ruarsite (RuAsS), (100)-oriented surface, outermost layer S, subsurface Ru by r²SCAN -> half the trace of the surface stress tensor (tensile positive) -1.2 N/m
ordered Y2Mg0.5Zn0.5Ag in R-3m, (11-20)-oriented surface, outermost layer Y4MgAg2Zn, subsurface Y4MgAg2Zn by r²SCAN -> half the trace of the surface stress tensor (tensile positive) 0.9 N/m
Rh3Se8 in R-3, (02-21)-oriented surface, outermost layer 3 Se, subsurface Se by r²SCAN -> half the trace of the surface stress tensor (tensile positive) 1.6 N/m
Sc6IrTe2 in P-62m, (10-10)-oriented surface, outermost layer Sc, subsurface Te by r²SCAN -> half the trace of the surface stress tensor (tensile positive) -0.2 N/m
Y3ZrN4 in Cmmm, (110) surface, ending in half a plane of Y over 2 N by r²SCAN -> half the trace of the surface stress tensor (tensile positive) 0.2 N/m
Ag3SbSe2S2 in C2, (100)-oriented surface, outermost layer Ag, subsurface Se by r2SCAN+rVV10 -> half the trace of the surface stress tensor (tensile positive) 0.2 N/m
gold(III) phosphate in C2/c, (110)-oriented surface, outermost layer half a plane of Au, subsurface 2 O by r²SCAN -> half the trace of the surface stress tensor (tensile positive) -0.7 N/m
ZnSO4·H2O in C2/c, (010) surface, ending in half a plane of Zn over 2 O by r²SCAN -> half the trace of the surface stress tensor (tensile positive) -0.9 N/m
AgScSe2 in P-3m1, (10-12)-oriented surface, outermost layer Se, subsurface AgSc by r²SCAN -> half the trace of the surface stress tensor (tensile positive) -0.1 N/m
Cr3C2 in Cmcm, (001) surface, ending in half a plane of CrC over Cr by r²SCAN -> half the trace of the surface stress tensor (tensile positive) 0.4 N/m
ScZr2N2 in Immm, (001) surface, ending in half a plane of Sc over N by r²SCAN -> half the trace of the surface stress tensor (tensile positive) 0.3 N/m
TiNi2Cu in Pmmn, (100) surface, ending in TiNi2Cu over TiNi2Cu by r²SCAN -> half the trace of the surface stress tensor (tensile positive) 2.0 N/m
Ho3PON4 in I4/mcm, (112) surface, ending in half a plane of P2O2 over N by r²SCAN (remark: 4f levels left out) -> half the trace of the surface stress tensor (tensile positive) 1.2 N/m
Sc5Si3 in P63/mcm, (0001)-oriented surface, outermost layer half a plane of Sc, subsurface Sc3Si3 by r²SCAN -> half the trace of the surface stress tensor (tensile positive) 0.0 N/m
TiPtSi in Pnma, (001)-oriented surface, outermost layer Ti, subsurface Si by r²SCAN -> half the trace of the surface stress tensor (tensile positive) 3.3 N/m
YBO2Se in Cmc21, (110)-oriented surface, outermost layer Se, subsurface Y by r²SCAN -> half the trace of the surface stress tensor (tensile positive) 0.6 N/m